Ti3Al3CN5 [P3m1, No. 156]; DFT-LDA; unit-cell volume (Z = 1) 105.9 Å³; volume per atom 8.828 Å³
BaSr2RhO5 [Immm, No. 71]; SevenNet-0 (machine-learned potential); volume of the conventional unit cell 282.2 Å³; number of atoms in the cell 18
Zn2Te3O8 [C2/c]; HSE; unit-cell volume (Z = 4) 788.3 Å³
α-Zn3P2 [P4_2/nmc, No. 137]; r²SCAN; cell volume (Z = 8) 731.6 Å³
TaMo2 [I4/mmm, No. 139]; GGA-PBE; cell volume V (Z = 2) 99.14 Å³
Ni2Cu2Ge [P-3m1, No. 164]; GGA-PBEsol; unit cell volume (Z = 1) 63.24 Å³
NaCd3 [Fm-3m]; r²SCAN; cell volume 353.9 Å³; number of atoms in the cell 16
Hf3ZnN [Cmcm, No. 63]; r²SCAN; unit cell volume (Z = 4) 326.0 Å³
Ba2GeO4 [Fddd, No. 70]; AM05; volume of the conventional unit cell 1044 Å³; number of formula units Z 8
Ta2Mo3CrN6 [C2/m, No. 12]; GGA-PBEsol; unit cell volume (Z = 2) 235.2 Å³; volume per atom 9.802 Å³
Ti7V [P-6m2, No. 187]; GFN1-xTB (tight binding); cell volume (Z = 1) 139.5 Å³
CsLaAl2Ge2 [Pmm2, No. 25]; GGA-PBE; cell volume (6 atoms) 168.1 Å³
TiVO4 [Cm, No. 8]; GGA-PBE; conventional cell volume (24 atoms) 285.1 Å³
LaPuO2Te [I4mm, No. 107]; r²SCAN; volume of the conventional unit cell 215.1 Å³; number of atoms in the cell 10
AgCu7 [P4/mmm, No. 123]; GGA-PBEsol; conventional cell volume (8 atoms) 96.23 Å³
CaNbO3 [Pnma]; HSE; cell volume 244.8 Å³; number of formula units Z 4
ScNbO4 [P-4m2, No. 115]; RPBE; unit cell volume 66.59 Å³; number of atoms in the cell 6
bowieite (Rh2S3); revTPSS; volume of the conventional unit cell 312.6 Å³; number of atoms in the cell 20; volume per atom 15.63 Å³
w-BN [P6_3mc, No. 186]; PET-OMAD-S (machine-learned potential); cell volume V (4 atoms) 23.50 Å³
LaYRh2 [Pm, No. 6]; r²SCAN; cell volume (4 atoms) 89.12 Å³
BaSbAsO6 [P-31m, No. 162]; MACE-MPA-0 (machine-learned potential); cell volume V (Z = 2) 276.3 Å³
wurtzite CdS [P63mc]; r2SCANh; unit cell volume (4 atoms) 101.2 Å³
CsAlGeSe3 [Cmcm, No. 63]; r2SCAN+rVV10; unit cell volume (Z = 4) 697.0 Å³; volume per atom 29.04 Å³
CdHe2TiF6 [Fm-3m, No. 225]; SevenNet-l3i5 (machine-learned potential); volume of the unit cell 562.5 Å³; number of formula units Z 4; volume per atom 14.06 Å³
Y3H2 [P-3m1, No. 164]; r2SCAN+rVV10; unit cell volume (5 atoms) 104.4 Å³
CoNiGeSi [Pmm2, No. 25]; GGA-PBEsol; volume of the conventional unit cell (Z = 1) 47.28 Å³; volume per atom 11.82 Å³
FeRh2In [R-3m, No. 166]; GGA-PBEsol (remark: not the ground state); cell volume V (hexagonal axes, Z = 3) 175.9 Å³
Pd7Cu3 [C2]; PET-OMat-S (machine-learned potential); unit cell volume (Z = 2) 288.4 Å³
SiGe5C6 [P31m]; PET-OMat-S (machine-learned potential); cell volume (Z = 1) 147.7 Å³; volume per atom 12.31 Å³
ZrTe3 [P21/m]; vdW-DF-cx; conventional cell volume (Z = 2) 226.3 Å³
Ti2Pt2S6TeSe [P1]; vdW-DF3-opt1; conventional cell volume 237.1 Å³; number of formula units Z 1; volume per atom 19.76 Å³
stannite Cu2CdSnS4 [I-42m]; r2SCAN+rVV10; conventional cell volume 334.6 Å³; number of formula units Z 2; volume per atom 20.91 Å³